Simulation summary

According to r²SCAN, AlNbO₄ in C2/m has an average atomic basin volume of aluminum from Bader analysis of 3.3 Å^3, an average atomic basin volume of niobium from Bader analysis of 9.4 Å^3 and an average atomic basin volume of oxygen from Bader analysis of 14.3 Å^3.
According to r²SCAN, Au₆ZnGe₂ in C2/m has a principal component of the electric field gradient at the zinc site of 4.52 ×10²¹ V/m², a zinc electric field gradient (EFG) asymmetry parameter of 0.25, a magnitude of e²qQ/h at the Zn site of 13.3 MHz, a maximum zinc nuclear quadrupole resonance (NQR) frequency of 3.95 MHz, a principal component of the electric field gradient at the germanium site of -5.26 ×10²¹ V/m² and a germanium electric field gradient (EFG) asymmetry parameter of 0.90.
At the r²SCAN+U level, CsRb₂CeF₆ in P2₁/c shows a conduction-band effective mass of 0.58 m₀.
According to HSE06, MgTaAu6 in P4/mmm (-2.4% biaxial strain in the (100) plane) has a density of electronic states g(E) within roughly 0.2 eV on either side of the Fermi level of 0.460 states/eV per atom, a strain energy per atom of 1.785 meV per atom and a mean biaxial stress (tension positive) of -1.133 GPa.
At the HSE06 level, C11H14N2O4S in P21 shows a calculated electronic band gap of 4.1 eV.
At the r²SCAN+rVV10 level, La6FeCl11 in C2/m shows a maximum spin moment within an atomic sphere of 0.72 Bohr magnetons.
At the r²SCAN level, YSc3O6 in P21/m shows a density of 4.61 g/cc, an energy relative to competing phases of 42 meV per atom and a cohesive energy of 7.15 eV atom⁻¹.
At the r²SCAN level, YMgPd₄Ga₂ in P4/mmm shows a nearest-neighbour Mg–Pd distance of 2.70 Å, a nearest-neighbour Pd–Ga distance of 2.70 Å and a nearest-neighbour Y–Pd distance of 2.85 Å.
At the r²SCAN with HSE06 band edges level, H at an interstitial site (Hᵢ) in Ge(SeO₃)₂ in Pa3̄ shows an unpaired-electron count n_unp at a net charge of +1 of 0.00, an unpaired-electron count n_unp at a net charge of 0 of 1 and an unpaired-electron count n_unp at a net charge of -1 of 0.00.
At the r²SCAN+U level, Fe₂Ti₃Nb(PO₄)₆ in P1 shows an energy above the convex hull of 31 meV per atom and a density of 3.37 g/cc.
At the r²SCAN level, Y₂TiPt₃Si₄ in P4̄m2 shows an incompressibility of 154 GPa.
At the r²SCAN level, WNiB2 in Pnma shows an interband imaginary permittivity ε″ at 3 eV of 15 and an interband imaginary permittivity ε″ at 5 eV of 12.